First-principles data

AuGaSeTe [P-6m2] by BEEF-vdW => mean atomic volume 32 A^3/atom
Hf3Co4Ga [P4/mmm] by GGA-PBEsol => mean atomic volume 14 A^3/atom
ZrAlC2 [P4/mmm] by GGA-PBEsol => mean atomic volume 11 A^3/atom
Hf₂Sn₄Ta₂O₁₃ [C222₁] by r²SCAN => mean atomic volume 15 A^3/atom
Zr₂Rh [I4/mcm] by r²SCAN => mean atomic volume 20 A^3/atom
V₂CoNiIr₂Al₂ [P-4m2] by r²SCAN => mean atomic volume 13 A^3/atom
In₂GaAlSb₄ [I-4] by PET-MAD-S 1.6 (machine-learned potential) => mean atomic volume 32 A^3/atom
SnSi₇C₈ [R3m], under biaxial strain of -1% in the (0001) plane by GGA-PBEsol => mean atomic volume 11 A^3/atom
Ca₂YSe₃ [C2/m] by HSE => mean atomic volume 25 A^3/atom
V6GeSb [Pm-3] by r²SCAN => mean atomic volume 14 A^3/atom
Ca3ScNBiSb [C2/c] by PET-OMat-S (machine-learned potential) => mean atomic volume 25 A^3/atom
Mg₃Fe₄V₆O₂₄ [P-1] by r2SCANh => mean atomic volume 12 A^3/atom
Na3Mn2P3 [Imma] by r²SCAN => mean atomic volume 20 A^3/atom
YScRuAg [P4mm] by HSE => mean atomic volume 20 A^3/atom
LaAl₂B₂ [P-3m1] by r2SCAN+D3(BJ) => mean atomic volume 16 A^3/atom
Eu₂TmTaO₆ [C2/m] by r²SCAN => mean atomic volume 14 A^3/atom